Calculated properties

AgCl6Pb2 (P42/mnm, tetragonal) by r2SCAN+rVV10 -> unscreened Drude ħω_p 1.52 eV, minimum unscreened ħω_p over polarizations 0.47 eV, ħω of the lowest plasmon 1.25 eV, width of the transparent region above the plasmon frequency 0.68 eV, solar-weighted absorptance of an optically thick sample 81 %, visible transmittance T_vis at a film thickness of 10 nm 89 %
As4Ba2Ga2In (C2/m, monoclinic) by r2SCAN+rVV10 -> density of electronic states at εF 0.25 per eV per atom
GaLa2Rh2 (C2/c, monoclinic) by r2SCAN meta-GGA -> Ga 4s orbital occupancy per atom 1.2, centroid of the occupied Ga 4s PDOS (EF = 0) -6.70 eV, Ga 4p orbital occupancy per atom 2.0, centroid of the occupied Ga 4p PDOS (EF = 0) -2.39 eV
HfNi2Si2/GaAs(001) by r2SCAN with HSE06 band edges (remark: this method failed its lab check) -> ΦBn 0.62 eV, ΦBp 0.60 eV
Y3Ge5 (Fdd2) by r2SCAN meta-GGA -> cell volume per atom 21.5 Å^3/atom
Ge3Lu5 (P63/mcm, hexagonal) by r2SCAN meta-GGA -> ε2^inter(3 eV) 16, ε2^inter(5 eV) 7.1
InPSZn (R3m, rhombohedral) by r2SCAN meta-GGA -> frequency of the lowest Γ-point optical mode (negative values denote imaginary frequencies) 61.27 1/cm
AuCuSi2Sr (I-4m2, tetragonal) by r2SCAN meta-GGA -> reflectivity (450 nm) 41 %, reflectivity (550 nm) 39 %, reflectivity (633 nm) 40 %, reflectivity (650 nm) 40 %
HfNTi (P4/nmm, tetragonal) by r2SCAN+rVV10 -> electronic density of states near the Fermi level (within about 0.2 eV) 0.475 states/eV per atom
fergusonite GdNbO4 by r2SCAN meta-GGA (remark: without LO-TO splitting) -> highest-frequency Γ mode without LO–TO splitting 807 1/cm
AuF7Ru (P-1, triclinic) by r2SCAN+rVV10 -> volumetric mass density 5.78 g/cc, energy above the lowest-energy combination of other phases 92 meV/atom, E_coh 3.41 eV per atom
CdMnS2 (Pmm2, orthorhombic) by DFT (PBEsol) (remark: not the ground state) -> Debye temperature (elastic) 232.7 K
CaTiIr2Al (I-4m2) by r2SCAN meta-GGA -> resistivity–mean free path product along the worst axis 19.3 ×10⁻¹⁶ Ω m²
CoGa6Sr2 (C2/m, monoclinic) by r2SCAN meta-GGA -> elastic stiffness C46 9.1 GPa
Hg6Pr(102) slab (P4/mmm, tetragonal) by r2SCAN meta-GGA -> surface energy γ 0.57 J/m²
Cl2S2Th (C2/m, monoclinic) by HSE06 hybrid DFT -> computed monolayer energy gap 3.39 eV
O3TiV (P1, triclinic) by r2SCAN+U shifted to the HSE06 gap -> computed absorption onset energy minus bandgap 0.06 eV, direct optical absorption onset E_onset at 10 μm⁻¹ 1.54 eV, coefficient of direct absorption for 589 nm light 54 per μm, ideal PCE at 0.5 μm absorber thickness (direct transitions only) 30.6 %
amorphous aluminum magnesium oxynitride (Mg/(Al+Mg) = 0.06, N/(N+O) = 0.5) by r2SCAN+rVV10 (remark: a learned potential made the glass) -> high-frequency dielectric constant ε∞ 3.53, static relative permittivity 8.54
IRhTe (P21/m, monoclinic) by r2SCAN+rVV10 -> E above hull 7 meV/atom, E_coh 3.68 eV per atom, volumetric mass density 7.11 g/cc, E_form (SOC) -0.405 eV per atom
HfCr2N (P4/nmm), on the lattice of HfV2N by HSE06 hybrid DFT -> frequency of the lowest Γ-point optical mode (negative values denote imaginary frequencies) -159.0 1/cm
GaLi4NbS8Zn2(111) slab (P-42m, tetragonal) by r2SCAN meta-GGA -> surface energy γ 0.33 J/m²
Be2SnGeAs4 (I-4), Al on Sn's site, in the growth that favours it most by r2SCAN with HSE06 band edges -> defect formation energy of the 0 charge state for EF at the valence band edge 0.41 eV, defect formation energy of the -1 charge state for EF at the valence band edge 0.44 eV
Cs12Ag5BiCuV5Te24 (F222), (001) surface by r2SCAN+rVV10 -> surface energy γ 0.19 J/m²
AuCaCuY (Amm2, orthorhombic) by r2SCAN meta-GGA -> perceptual lightness L* 81, redness (a*) 1, b* 13, CIELAB chroma 13